With DFT-r2SCAN, we obtain for TiIrGa$_5$ (P4/mmm, No. 123) a unit cell volume of 113.1 Å³ and a number of atoms in the cell of 7.
Calculations on RhCo (P$\bar{6}$m2, No. 187) with DFT-PBE yield a unit-cell volume of 25.66 Å³, a number of formula units Z of 1 and a volume per atom of 12.83 Å³.
Calculations on PbGeSeTe (P4/mmm) with DFT-r2SCAN yield a volume of the unit cell of 116.1 Å³ and a number of atoms in the cell of 4.
With DFT-PBEsol, we obtain for BP (P$\bar{6}$m2, No. 187) a conventional cell volume of 20.38 Å³ and a number of formula units Z of 1.
Calculations on Hg2TlI (I4/mmm) with r2SCAN+rVV10 yield a cell volume of 268.0 Å³ and a number of formula units Z of 2.
Calculations on CrNi$_6$As (P4/mmm, No. 123) with DFT-r2SCAN yield a cell volume (8 atoms) of 89.81 Å³.
Calculations on GeCl$_2$ (Pnma, No. 62) with r2SCAN+D3(BJ) yield a cell volume (12 atoms) of 354.2 Å³.
With SOGGA, we obtain for rock-salt ScN (Fm$\bar{3}$m, No. 225) a unit cell volume of 89.02 Å³ and a number of formula units Z of 4.
Calculations on ordered Ta$_{1.25}$Nb$_{0.75}$N$_3$ (Pm, No. 6) with DFT-r2SCAN yield a volume of the unit cell of 200.3 Å³, a number of atoms in the cell of 20 and a volume per atom of 10.02 Å³.
Calculations on Ni$_7$CoIn$_4$ (P$\bar{6}$m2, No. 187) with DFT-r2SCAN yield a volume of the unit cell of 165.1 Å³, a number of formula units Z of 1 and a volume per atom of 13.76 Å³.
With DFT-r2SCAN, we obtain for Pa$_3$Si$_5$Se$_2$ (I4/mmm, No. 139) a volume of the unit cell of 396.2 Å³, a number of atoms in the cell of 20 and a volume per atom of 19.81 Å³.
Calculations on La$_6$Pt$_4$Bi (Cmcm, No. 63) with DFT-r2SCAN yield a cell volume V of 1335 Å³ and a number of atoms in the cell of 44.
Calculations on SnGe$_4$Si (Cm, No. 8) with DFT-PBEsol yield a unit-cell volume (Z = 2) of 289.8 Å³ and a volume per atom of 24.15 Å³.
With DFT-r2SCAN, we obtain for ordered Mg$_{0.25}$Zn$_{0.75}$Se$_{0.0625}$S$_{0.9375}$ (R3m, No. 160) a conventional cell volume (hexagonal axes, 96 atoms) of 1967 Å³ and a volume per atom of 20.49 Å³.
Calculations on NbW$_3$S$_7$Se (P3m1, No. 156) with r2SCAN+D3(BJ) yield a volume of the unit cell (Z = 1) of 222.5 Å³ and a volume per atom of 18.54 Å³.
With DFT-r2SCAN, we obtain for ordered CdS$_{0.2}$Se$_{0.2}$Te$_{0.6}$ (R3m, No. 160) a unit-cell volume (hexagonal axes) of 956.5 Å³ and a number of atoms in the cell of 30.
Calculations on NiBrCl (Pmn21) with r2SCAN+U+rVV10 yield a cell volume V of 262.7 Å³ and a number of atoms in the cell of 12.
With r2SCAN+D3(BJ), we obtain for CdIn$_2$Te$_2$Se$_2$ (C2, No. 5) a conventional cell volume (14 atoms) of 449.5 Å³ and a volume per atom of 32.11 Å³.
With DFT-PBEsol, we obtain for In$_5$GaAs$_3$Sb$_3$ (Pm, No. 6) a conventional cell volume (Z = 1) of 364.7 Å³ and a volume per atom of 30.40 Å³.
Calculations on rutile RhO$_2$ with DFT-PBE yield a unit cell volume of 64.49 Å³, a number of formula units Z of 2 and a volume per atom of 10.75 Å³.
With MS0, we obtain for CaCdHf$_2$O$_6$ (Imm2, No. 44) a cell volume (20 atoms) of 254.3 Å³ and a volume per atom of 12.71 Å³.
Calculations on ordered In$_{0.5}$Ga$_{0.5}$S (P$\bar{6}$m2, No. 187) with SevenNet-l3i5+D3(BJ) (machine-learned potential) yield a cell volume V (8 atoms) of 192.6 Å³.
With vdW-DF3-opt1, we obtain for Zr$_3$S$_4$Se$_2$ (P31m, No. 157) a unit cell volume (9 atoms) of 206.7 Å³ and a volume per atom of 22.97 Å³.
With DFT-HSE06, we obtain for CaNi$_4$AsP$_2$ (P4/mmm, No. 123) a unit-cell volume of 109.5 Å³, a number of atoms in the cell of 8 and a volume per atom of 13.69 Å³.